Simulation summary

We ran HSE06+BSE on CaO<sub>2</sub> (Cmcm) and found that its binding energy E<sub>b</sub> of the lowest-energy direct exciton is 2.627 eV. Measurements on unstrained GeO2 (quartz, P3121) find a refractive index of 1.735. We ran G0W0+BSE on α-cristobalite GeO2 (P41212) (-2.4% uniaxial strain along [110], other dimensions held) and found that its binding energy E<sub>b</sub> of the lowest-energy direct exciton is 0.805 eV and its n(589 nm) with excitonic effects is 1.739.